compound	space group	system	functional	surface energy [J/m²]
monoclinic Gd2MoO6	-	(010) surface, 2 O termination above 2 O, 2 O and 3 Gd	r2SCAN	1.07
Co2O(PO4)	No. 141	(101) surface, half a plane of Co termination above O	r2SCAN	1.13
ScReAl	No. 74	(001) surface	r2SCAN	2.03
Ti3Te2	No. 139	(001) surface	r²SCAN+rVV10	0.22